Calculated properties

Compound & Symmetry & Method & ρ$_{calc}$ [g/cm^3] & E$_{hull}$ (compound itself excluded from the hull) [meV per atom] & E$_{coh}$ per atom [eV per atom] \\
\hline
WSnO$_3$F$_2$ & P1, #1 & DFT (r2SCAN) & 5.90 & 48 & 5.38 \\